When the (104) surface of Ni3Pt5 [P4/mmm] (ending in Ni3Pt5 over Ni3Pt5) is calculated with r2SCAN, the outward shift δz of outer Pt atoms with respect to mid-slab is -0.01 Å and the outward shift δz of outer Ni atoms with respect to mid-slab is -0.01 Å.
We ran r2SCAN on a (111)-oriented SnSc3B surface [Pm-3m] (top layer half a layer of B, then Sc3Sn) and found that its outward shift δz of outer B atoms with respect to mid-slab is -0.07 Å.
We ran r²SCAN+rVV10 on a (130)-oriented Bi2BaSe4 surface [Cmcm] (top layer BaSe, then 2 Se) and found that its outward shift δz of outer Se atoms with respect to mid-slab is 0.27 Å and its outward shift δz of outer Ba atoms with respect to mid-slab is -0.16 Å.
We ran r2SCAN on a (211)-oriented CoZr2H5 surface [P4/ncc] (top layer H, then H and H) and found that its outward shift δz of outer H atoms with respect to mid-slab is -0.30 Å.